First-principles data

r²SCAN predicts that Sn6Rh7Dy4 (space group Im-3m) has a unit cell volume of 663.0 Å³, a number of formula units Z of 2 and a volume per atom of 19.50 Å³.
SevenNet-0+D3(BJ) (machine-learned potential) gives AgRb2Cs3Sb2 (space group R-3m) a unit cell volume (hexagonal axes, Z = 3) of 1031 Å³ and a volume per atom of 42.96 Å³.
r²SCAN predicts that Co2Sn3 (space group P63/mmc) has a unit cell volume of 183.3 Å³, a number of formula units Z of 2 and a volume per atom of 18.33 Å³.
SevenNet-0 (machine-learned potential) predicts that HfZrRe2Si2 (space group Amm2) has a unit cell volume (36 atoms) of 580.3 Å³.
SevenNet-0 (machine-learned potential) predicts that Ag2AlBO4 (space group I-4) has a unit cell volume of 180.4 Å³ and a number of formula units Z of 2.
r²SCAN gives K2Ag2TiS4 (space group C2) a unit cell volume (36 atoms) of 932.4 Å³.
r²SCAN gives PbBePAs (space group I2_12_12_1) a unit cell volume (16 atoms) of 353.8 Å³.
r²SCAN gives NaBaZrSbO6 (space group R-3) a unit cell volume (hexagonal axes, 60 atoms) of 802.8 Å³ and a volume per atom of 13.38 Å³.